First-principles data

r²SCAN run on NiRuSi4 (P4/mmm) finished: calculated energy band gap = 0.0 eV
HSE run on K4MgF6 (No. 167) finished: calculated energy band gap = 8.5 eV
r²SCAN run on ordered Hf0.5Ti0.5Fe (No. 63) finished: calculated energy band gap = 0.0 eV
HSE run on As0.5Al1.5O3 (No. 167), random substitutional alloy (remark: The cell didn't keep the structure that is given, since its atoms moved up to 2.2 Å from their sites, so its values are those of a distorted form) finished: calculated energy band gap = 3.7 eV
PBE0@PBE run on WMoSSe3 (No. 6) finished: calculated energy band gap = 2.0 eV
HSE run on Nb2Cr2CN2 (No. 44) finished: calculated energy band gap = 0.0 eV
HSE run on Ag9Cu (C2/m), (100) surface, 9.9 Å film finished: calculated energy band gap = 0.0 eV
r²SCAN run on HfTiCSb (No. 186) finished: calculated energy band gap = 0.0 eV
HSE run on CaSr2RhO5 (Immm) finished: calculated energy band gap = 0.0 eV
optB86b-vdW run on Li2BeF4 (R-3) finished: calculated energy band gap = 7.7 eV
HSE run on Ca2ZnAsN (No. 11) finished: calculated energy band gap = 1.5 eV
PBEsol+DMFT run on HfNbCSn (No. 187) finished: calculated energy band gap = 0.0 eV
DFT-LDA run on Ti3ZnGa3Ge2 (No. 189), on the lattice of Sc3ZnGa3Ge2 finished: calculated energy band gap = 0.0 eV
HSE06@PBE run on In5GaP6 (P3m1) finished: calculated energy band gap = 1.2 eV
HSE run on La2SnO2Se3 (Pnma) finished: calculated energy band gap = 2.0 eV
HSE run on NbW2Mo9 (Immm), +0.75% biaxial strain in the (010) plane finished: calculated energy band gap = 0.0 eV
r²SCAN+D3(BJ)-ATM run on C8H6N2S6 (No. 14), at 0.5 GPa finished: calculated energy band gap = 0.6 eV
AM05 run on La3SnC2 (No. 139) finished: calculated energy band gap = 0.0 eV
GGA-PBEsol run on Ti2IrPtCu2Al2 (P-4m2) finished: calculated energy band gap = 0.0 eV
HSE run on K3GaO3 (C2/m) finished: calculated energy band gap = 4.3 eV
r²SCAN run on Nb2Si (No. 62) finished: calculated energy band gap = 0.0 eV
GGA-PBEsol run on Cd3HgSSe3 (No. 156) (remark: doubtful: the gap is so narrow that the bands may be crossed or inverted) finished: calculated energy band gap = 0.1 eV
DFT-LDA run on SrMoPO2 (No. 123), at 4 GPa finished: calculated energy band gap = 0.0 eV
HSE03 run on Fe3SnAl2 (No. 123), on the lattice of Fe3GaAl2 (remark: doubtful: the cell isn't fully relaxed) finished: calculated energy band gap = 0.0 eV